Simulation summary

Y5Si3 on Ge(001)
functional: DFT-r2SCAN
interface energy: -0.56 J/m²

TiSi$_2$–Si(111) interface, with segregated Hf
functional: DFT-r2SCAN
interface energy: 0.95 J/m²

VPt–CdZnTe$_2$(001) interface
functional: DFT-r2SCAN
interface energy: 0.94 J/m²

Ni$_2$Si–diamond(001) interface
functional: DFT-r2SCAN
interface energy: 4.21 J/m²

EuSi2 on Si(001), with segregated Bi
functional: DFT-r2SCAN
interface energy: 1.21 J/m²

TaC on CdZnTe2(001)
functional: DFT-r2SCAN
interface energy: 1.44 J/m²

Pd on H-terminated diamond(110)
functional: DFT-r2SCAN
interface energy: 0.52 J/m²

VSi$_2$–Ge(001) interface
functional: DFT-r2SCAN
interface energy: 1.64 J/m²